Simulation summary

ZrTiS4 [P-3m1]; r²SCAN+D3(BJ); cell volume V (12 atoms): 250.6 Å³
S [P3_121]; PET-OMat-S+D3(BJ) (machine-learned potential); cell volume V (3 atoms): 68.89 Å³
NiTa2Si2 [C2/m]; PBEsol; cell volume V: 277.7 Å³; number of atoms in the cell: 20
TaTc3C [Pm-3m]; r2SCAN; cell volume V: 67.20 Å³; number of formula units Z: 1